Simulation summary

| crystal | symmetry | theory | result |
|---|---|---|---|
| kappa-Co3AlC | Pm-3m, no. 221 | r2SCAN | α_sol (flat surface) 51 %; Q_LSP (−ε′/ε″) at 633 nm 0.00; R(633 nm) 56 %; visible light transmittance of a film 10 nm thick 25 %; difference in %R between polarizations (λ = 633 nm) 0 points |
| ordered K0.5Na0.5Bi | P4/mmm, no. 123 | r2SCAN+rVV10 | α_sol (flat surface) 30 %; Q_LSP (−ε′/ε″) at 555 nm 4.86; R(555 nm) 71 %; difference in %R between polarizations (λ = 555 nm) 71 points; ratio of the second-largest to the largest principal plasma energy 1 |
| AuGa4 | Im-3m, no. 229 | r2SCAN | α_sol (flat surface) 15 %; Q_LSP (−ε′/ε″) at 633 nm 1.52; R(633 nm) 83 %; visible light transmittance of a film 10 nm thick 18 %; difference in %R between polarizations (λ = 633 nm) 0 points; average interband ε2 from 800 to 2500 nm 44.2 |
| Li2Mg2In | R3m | r2SCAN | α_sol (flat surface) 31 %; Q_LSP (−ε′/ε″) at 300 nm 2.47; R(300 nm) 78 %; visible light transmittance of a film 10 nm thick 17 %; difference in %R between polarizations (λ = 300 nm) 1 points; ratio of the second-largest to the largest principal plasma energy 1 |
| AlB2-type MgB2 | - | r2SCAN | α_sol (flat surface) 27 %; Q_LSP (−ε′/ε″) at 633 nm 1.34; R(633 nm) 69 %; visible light transmittance of a film 10 nm thick 61 %; difference in %R between polarizations (λ = 633 nm) 35 points; ratio of the second-largest to the largest principal plasma energy 1 |
| KPt4Ga4 | I422, no. 97 | r2SCAN | α_sol (flat surface) 41 %; Q_LSP (−ε′/ε″) at 633 nm 0.32; R(633 nm) 49 %; visible light transmittance of a film 10 nm thick 45 % |
| Au2ZrAl | Fm-3m, no. 225 | r2SCAN | α_sol (flat surface) 43 %; Q_LSP (−ε′/ε″) at 633 nm 0.07; R(633 nm) 57 %; visible light transmittance of a film 10 nm thick 23 %; difference in %R between polarizations (λ = 633 nm) 0 points; ratio of the second-largest to the largest principal plasma energy 1 |
| Mg4In4Sn | I4/mmm, no. 139 | r2SCAN | α_sol (flat surface) 14 %; Q_LSP (−ε′/ε″) at 633 nm 1.81; R(633 nm) 87 %; visible light transmittance of a film 10 nm thick 15 % |